{"formula": "o-hafnia", "sg": "Pca21", "case": "Ti_{Hf} defect", "xc": "PBE0", "remark": "the host may rearrange around Ti_Hf(+2)", "trap level Et − Ev (+2/+1) [eV]": 0.81}
{"formula": "SrSeO4 (strontium selenate)", "sg": "P21/c", "case": "Y_{Sr} defect", "xc": "r²SCAN with HSE06 band edges", "trap level Et − Ev (+1/−1) [eV]": 4.31, "trap depth Ec − Et (+1/−1) [eV]": 1.65}
{"formula": "reidite (ZrSiO4)", "sg": "I41/a", "case": "Nb on Zr's site", "xc": "HSE06", "trap level Et − Ev (+1/0) [eV]": 3.08, "trap depth Ec − Et (+1/0) [eV]": 2.90, "trap level Et − Ev (0/−1) [eV]": 5.45}
{"formula": "AgTaO3 (silver tantalate)", "sg": "R-3c", "case": "Ti_{Ta} defect", "xc": "r²SCAN with HSE06 band edges", "remark": "further charges may be stable", "trap level Et − Ev (−1/−2) [eV]": 3.28, "trap depth Ec − Et (−1/−2) [eV]": 0.10}